| Compound | Space group | Method | Remark | net magnetic moment per f.u. [Bohr magnetons] |
|---|---|---|---|---|
| rhombohedral CaCdSnP2 | R-3m | r2SCAN | - | 0.00 |
| IrCo | R-3m | r2SCAN | not the ground state | 2.59 |
| LiFeTe2 | I-42d | r2SCAN | - | 0.00 |
| orthorhombic La2Fe2MnRhSi4 | C222 | optB88-vdW | another spin order may be lower | 0.54 |
| orthorhombic LuPtSi | Pnma | r2SCAN | - | 0.00 |
| SrCa2In6O12 | P-6 | HSE06 | - | 0.00 |
| monoclinic ZrFe15P64 | C2 | r2SCAN | - | 0.00 |
| cubic Ca3B2N4 | Pm-3m | r2SCAN+rVV10 | - | 0.00 |
| monoclinic RbSH | P2_1/m | r2SCAN+rVV10 | - | 0.00 |
| rhombohedral Cs2KPu3O12 | R-3m | r2SCAN+U | - | 1.00 |
| LaGd5PtMg2 | Amm2 | MS-B86bl | another spin order may be lower | 41.58 |
| orthorhombic GdNBr3 | F222 | r2SCAN | - | 0.00 |